DFT results

## AgHgSI (space group P212121)
r²SCAN+rVV10 results
C44: 6.3 GPa
C55: 3.7 GPa
C66: 7.0 GPa

## InZnPdMg (space group Pmmm, orthorhombic)
r2SCAN results
plasma energy ħω_p: 7.65 eV
rms Fermi velocity ⟨v_F²⟩^(1/2): 11.6 ×10⁵ m/s
resistivity–mean free path product (ρλ): 10.3 ×10⁻¹⁶ Ω m²
plasma frequency along the direction where it is lowest: 7.01 eV
highest plasma frequency ωp in any direction: 8.26 eV
best-axis ρλ: 9.29 ×10⁻¹⁶ Ω m²